Simulation summary

| formula | space group | functional | remark | magnetic moment [μB/formula unit] |
|---|---|---|---|---|
| NiCoPd₂O₄ | No. 12 | r²SCAN | another spin order may be lower | 1.19 |
| Pt5NiAs | P4/mmm | HSE06 | - | 0.00 |
| EuCeF₆ | No. 225 | r²SCAN | - | 7.00 |
| NiCo₃U₅ | No. 156 | r²SCAN | the magnetic order is undecided | 4.72 |
| AlHfPt₂ | No. 194 | r2SCAN+rVV10 | - | 0.00 |
| BeTiSi | No. 74 | r²SCAN | - | 0.00 |
| Pd₂Sr₂Sb | No. 71 | r²SCAN | - | 0.00 |
| Sc5Co | C2/m | r²SCAN | - | 0.89 |